DFT results

formula	space group	method	result
Au2 Sb1 Si1	R-3m	DFT (r2SCAN)	imaginary part of the interband dielectric function at 0.5 eV 63; imaginary part of the interband dielectric function at 0.75 eV 63; imaginary part of the interband dielectric function at 1 eV 68; imaginary part of the interband dielectric function at 1.25 eV 54; imaginary part of the interband dielectric function at 1.5 eV 37; imaginary part of the interband dielectric function at 2 eV 24
Ge2 Pd1 Sn3 Sr3	P-62m	DFT (r2SCAN)	imaginary part of the interband dielectric function at 3 eV 10; imaginary part of the interband dielectric function at 5 eV 6.9